{"compound": "krettnichite (PbMn2V2O10H2)", "method": "r2SCAN+rVV10", "conventional cell volume (34 atoms) [Å³]": 391.0}
{"compound": "ZrTiSi4", "space_group": "Pmmn", "method": "SevenNet-0 (machine-learned potential)", "unit-cell volume (12 atoms) [Å³]": 188.4, "volume per atom [Å³]": 15.70}
{"compound": "BZrN2Cl", "space_group": "I-4m2", "method": "DFT-PBEsol", "cell volume (10 atoms) [Å³]": 135.3, "volume per atom [Å³]": 13.53}
{"compound": "skutterudite CoP3", "method": "DFT-r2SCAN", "unit cell volume (Z = 8) [Å³]": 454.7}
{"compound": "wurtzite AlP", "space_group": "P63mc", "method": "DFT-PBEsol", "conventional cell volume (Z = 2) [Å³]": 81.78}
{"compound": "PrMnB4", "space_group": "Pbam", "method": "DFT-r2SCAN", "cell volume (24 atoms) [Å³]": 256.8, "volume per atom [Å³]": 10.70}
{"compound": "HfVN2F2", "space_group": "Pm", "method": "PET-OMat-S (machine-learned potential)", "volume of the conventional unit cell (Z = 1) [Å³]": 74.09}
{"compound": "Ga4Se3", "space_group": "Pnnm", "method": "DFT-r2SCAN", "unit cell volume [Å³]": 653.8, "number of atoms in the cell": 28, "volume per atom [Å³]": 23.35}
{"compound": "AlCu2V", "space_group": "Fm-3m", "method": "DFT-r2SCAN", "cell volume (Z = 4) [Å³]": 206.5}
{"compound": "ThY6Se8", "space_group": "Fm-3m", "method": "DFT-r2SCAN", "unit cell volume [Å³]": 1523, "number of formula units Z": 4}
{"compound": "PbCsCO3F", "space_group": "P-6m2", "method": "DFT-r2SCAN", "cell volume (Z = 1) [Å³]": 126.6}
{"compound": "La3AlO6", "space_group": "Cmc21", "method": "SevenNet-0 (machine-learned potential)", "volume of the unit cell [Å³]": 630.4, "number of atoms in the cell": 40}
{"compound": "Pt7Si2Bi", "space_group": "I4/mmm", "method": "DFT-r2SCAN", "unit cell volume [Å³]": 327.4, "number of atoms in the cell": 20, "volume per atom [Å³]": 16.37}
{"compound": "InAl5Zr12N6", "space_group": "P-62m", "method": "PET-OMat-S (machine-learned potential)", "conventional cell volume (24 atoms) [Å³]": 402.4}
{"compound": "ordered Pb2CdTe0.5Se2.5", "space_group": "C2", "method": "DFT-HSE06", "unit-cell volume [Å³]": 677.4, "number of atoms in the cell": 24}
{"compound": "RbPb2Cl5", "space_group": "I4/mcm", "method": "r2SCAN+rVV10", "unit-cell volume [Å³]": 888.6, "number of atoms in the cell": 32, "volume per atom [Å³]": 27.77}
{"compound": "Sr2Ge3O8", "space_group": "C2/m", "method": "r2SCANh", "unit cell volume (Z = 2) [Å³]": 325.5}
{"compound": "Ra2BiCmO6", "space_group": "C2/m", "method": "DFT-r2SCAN", "unit cell volume (20 atoms) [Å³]": 341.2}
{"compound": "W5Ta", "space_group": "P-1", "method": "DFT-r2SCAN", "conventional cell volume [Å³]": 97.12, "number of atoms in the cell": 6}
{"compound": "HfMoSi", "space_group": "Pnma", "method": "MACE-MPA-0 (machine-learned potential)", "unit cell volume [Å³]": 198.0, "number of formula units Z": 4}
{"compound": "HgZn2TeSe2", "space_group": "Imm2", "method": "Stillinger-Weber (force field)", "conventional cell volume (12 atoms) [Å³]": 314.1, "volume per atom [Å³]": 26.17}
{"compound": "CuAsO4", "space_group": "I-4", "method": "DFT-r2SCAN", "volume of the conventional unit cell (Z = 2) [Å³]": 152.9}
{"compound": "Ru4WSc3", "space_group": "P4/mmm", "method": "DFT-HSE06", "volume of the conventional unit cell (8 atoms) [Å³]": 126.8, "volume per atom [Å³]": 15.85}
{"compound": "HfTi5CN5", "space_group": "P3m1", "method": "DFT-PBEsol", "unit cell volume [Å³]": 117.4, "number of atoms in the cell": 12, "volume per atom [Å³]": 9.781}
{"compound": "In4Ge4O13F", "space_group": "F-43m", "method": "DFT-r2SCAN", "unit cell volume [Å³]": 952.2, "number of atoms in the cell": 88}
{"compound": "CaCuB", "space_group": "P-6m2", "method": "DFT-PBEsol", "volume of the unit cell (Z = 1) [Å³]": 46.87}
{"compound": "K2AlTlI6", "space_group": "R3", "method": "DFT-PBEsol", "volume of the conventional unit cell (hexagonal axes, 30 atoms) [Å³]": 1230}
{"compound": "CrNb8", "space_group": "I4/mmm", "method": "DFT-HSE06", "unit cell volume [Å³]": 308.3, "number of formula units Z": 2}
{"compound": "C40H60N2O6", "space_group": "P-1", "method": "PET-OMAD-S+D3(BJ) (machine-learned potential)", "remark": "doubtful: the cell isn't fully relaxed", "unit cell volume [Å³]": 834.6, "number of atoms in the cell": 108}
{"compound": "Hg6S2TeSe3", "space_group": "P1", "method": "Stillinger-Weber (force field)", "volume of the unit cell (12 atoms) [Å³]": 335.0}
{"compound": "Ag5CuSn2", "space_group": "Pmm2", "method": "PET-OMAD-S (machine-learned potential)", "conventional cell volume (8 atoms) [Å³]": 139.3}
{"compound": "Tm2Ru3Al", "space_group": "P63/mmc", "method": "DFT-r2SCAN", "cell volume V (12 atoms) [Å³]": 209.9, "volume per atom [Å³]": 17.49}